We ran DFT-PBEsol on BaSr2Sb2 [P-3m1] (remark: doubtful: it relaxed to a cell whose proportions differ from the given one's by over 8%) and found that its G_VRH is 14.95 GPa, its E_VRH is 38.35 GPa, its VRH Poisson's ratio is 0.282, its longitudinal wave velocity of the polycrystalline aggregate is 3.230 km s⁻¹, its polycrystalline shear wave velocity is 1.779 km s⁻¹ and its elastic Debye temperature θD is 173.9 K.

When NbSn2S2Se4 [P3m1] (-1.2% biaxial strain in the (0001) plane) is calculated with PBEsol+DMFT, the largest long-lived d-shell local moment in the paramagnetic state is 0.321 Bohr magnetons, the max. instantaneous d moment is 1.702 Bohr magnetons and the quasi-particle mass in units of the bare band mass is 1.145.

When ZnTi4N3 [P63/mmc] is calculated with DFT-r2SCAN, the density ρ is 5.53 g/cm^3, the energy above the lowest-energy combination of other phases is 26 meV per atom, the cohesive energy is 5.87 eV/atom and the DOS at EF is 0.53 per eV per atom.

When Sr2MgAu3Sn4 [P-4m2] is calculated with DFT-r2SCAN, the n(Au 5d) per atom summed over filled states is 9.7, the normalized first moment of the occupied Au 5d projected density of states about EF is -4.93 eV, the n(Sn 5s) per atom summed over filled states is 1.6, the normalized first moment of the occupied Sn 5s projected density of states about EF is -7.36 eV, the n(Sn 5p) per atom summed over filled states is 3.4 and the normalized first moment of the occupied Sn 5p projected density of states about EF is -2.70 eV.

When Zn3Al4O9 [R3m] is calculated with DFT-r2SCAN, the average electron effective mass is 0.43 m_0.

When AuInSe2 [I-42d] is calculated with DFT (LDA) (remark: without LO-TO splitting), the ω_max(Γ) is 211 cm-1.

When Co2B6O9ClF2(NO3) [R-3] is calculated with r2SCAN+U+rVV10 (remark: the magnetic order is undecided), the net spin moment is 0.25 μB/atom.

When La2Pt3AuSn4 [P-4m2] is calculated with DFT-r2SCAN, the imaginary part of the interband dielectric function at 3 eV is 10 and the imaginary part of the interband dielectric function at 5 eV is 7.2.

When Gd2ThP3 [Immm] is calculated with DFT-r2SCAN, the mean atoms-in-molecules (AIM) charge on Gd is 1.70 e, the mean atoms-in-molecules (AIM) charge on Th is 2.00 e and the mean atoms-in-molecules (AIM) charge on P is -1.80 e.

When B2 RhIn is calculated with BEEF-vdW, the electronic density of states near the Fermi level (within about 0.2 eV) is 0.649 states/eV per atom and the average Fermi velocity is 3.913 10⁵ m/s.

We ran r2SCAN + SOC on MnTi2Te6 [P-3m1] and found that its orbital moment of Mn for c-axis magnetisation is 0.062 Bohr magnetons and its local orbital moment on Mn for spin quantisation along the a axis is 0.054 Bohr magnetons.

When Ag3Al2F9 [R-3c] is calculated with DFT-r2SCAN, the energy above hull (E_hull) is 90 meV per atom, the cohesive energy is 4.34 eV/atom and the density ρ is 5.37 g/cm^3.